DFT results

r²SCAN run on Ca₂Pd₆As₃ (P6̄2m, hexagonal) finished: CIELAB lightness L* = 78, a* (CIELAB colour) = 0.00, CIE 1976 b* coordinate = -1, chroma C* = 1